Al19ScN18 (space group #156) by r2SCAN, for the best-conducting or the mean polarisation → photon energy at which transitions between bands give an ε2 of 1 for the best-conducting or the mean polarisation 0.32 eV, energy of the lowest plasmon for the best-conducting or the mean polarisation 1.36 eV